Crystal  Symmetry  Theory  Remark  Result  observed
Ga3AlInSb5  Cm, No. 8  r²SCANh  doubtful: it includes the strain energy of another functional's geometry  energy of mixing from InAl4Sb5 and InGa4Sb5 in the Imm2 structure 2.179 meV/atom  -
SrMoO6Se  P-1, No. 2  r2SCAN  -  elastic constant (C45) 1.4 GPa; elastic constant (C46) 5.9 GPa; elastic constant (C56) 3.7 GPa  -
MnZrF6  C2/m  r²SCAN+U+rVV10  -  energy above hull 98 meV/atom; density 3.92 g/cm³  MnZrF6 (phase not stated): density 3.2 g/cm³ (directly measured density)
α-GaGeTe  -  HSE06+SOC  -  undoped Seebeck coefficient (600 K) -94 μV/K; undoped Seebeck coefficient (900 K) -107 μV/K  -